Computed values

According to rSCAN, Zn3CdO4 (#221) (remark: doubtful: it includes the strain energy of another functional's geometry) has an energy of mixing from CdO and ZnO in the Fm-3m structure of 106.9 meV/atom.
At the PET-OMAD-S (machine-learned potential) level, ZnCdO2 (P4/mmm) (remark: doubtful: the cell and its end members may not have kept one structure) shows an energy of mixing from CdO and ZnO in the Fm-3m structure of 105.7 meV/atom.